r²SCAN predicts that CuMnPtO$_6$ (#163) has a Mn–O nearest-neighbor distance of 1.88 Å, a Pt–O nearest-neighbor distance of 1.97 Å and a Cu–O nearest-neighbor distance of 2.02 Å.

r²SCAN predicts that TaCoIrPt (#47) has a Co–Pt nearest-neighbor distance of 2.70 Å and a Ta–Ir nearest-neighbor distance of 2.70 Å.

r²SCAN gives HfNiCu (#107) a Hf–Cu nearest-neighbor distance of 2.63 Å and a Hf–Ni nearest-neighbor distance of 2.65 Å.

r²SCAN+rVV10 gives C12H10Cu2N4O8 (P21/c) a C–H nearest-neighbor distance of 1.08 Å, a C–O nearest-neighbor distance of 1.23 Å, a C–N nearest-neighbor distance of 1.32 Å and a Cu–O nearest-neighbor distance of 1.93 Å.

r²SCAN predicts that Mn$_4$AuS$_8$ (#216) has a Mn–S nearest-neighbor distance of 2.36 Å and an Au–S nearest-neighbor distance of 2.39 Å.

r²SCAN predicts that ordered Hf$_{0.3}$Zr$_{0.7}$ (#71) has a Hf–Zr nearest-neighbor distance of 2.84 Å and a shortest Zr–Zr bond length of 3.08 Å.

r²SCAN predicts that Ta2RuPd (P4/mmm) has a Ta–Ru nearest-neighbor distance of 2.72 Å and a Ta–Pd nearest-neighbor distance of 2.88 Å.

r²SCAN+rVV10 predicts that ordered Cs$_{0.2}$K$_{0.8}$I (#71) has a K–I nearest-neighbor distance of 3.47 Å and a Cs–I nearest-neighbor distance of 3.60 Å.

r²SCAN predicts that AgPt$_2$O$_6$ (#162) has a Pt–O nearest-neighbor distance of 1.97 Å and an Ag–O nearest-neighbor distance of 2.25 Å.

r²SCAN+U predicts that Cs$_2$UOCl$_5$ (#107) has a U–O nearest-neighbor distance of 1.81 Å, a U–Cl nearest-neighbor distance of 2.59 Å and a Cs–Cl nearest-neighbor distance of 3.71 Å.

r²SCAN predicts that Na$_3$TiF$_7$ (#8) has a Ti–F nearest-neighbor distance of 1.93 Å and a Na–F nearest-neighbor distance of 2.23 Å.

r²SCAN predicts that Rb$_2$LaOsO$_6$ (#225) has an Os–O nearest-neighbor distance of 1.88 Å, a La–O nearest-neighbor distance of 2.40 Å and a Rb–O nearest-neighbor distance of 3.04 Å.